DFT results

Sc₂O (Fd3̄m); r2SCAN meta-GGA; bulk elastic modulus 109 GPa
ZnIn3AsTe4 (P1); r2SCAN+rVV10; bulk/shear modulus ratio 1.81; longitudinal sound velocity 3.26 km s⁻¹; transverse speed of sound 1.84 km s⁻¹; Debye velocity 2.05 km s⁻¹; θ_Debye 192 K; minimum lattice thermal conductivity 0.38 W/m·K
VCrPd (P4/nmm); r2SCAN meta-GGA; average net Bader charge per V atom 0.80 e; average net Bader charge per Cr atom -0.12 e; average net Bader charge per Pd atom -0.68 e
cobalt monosilicide (Pmmn); DFT (PBEsol); computed electronic band gap 0.00 eV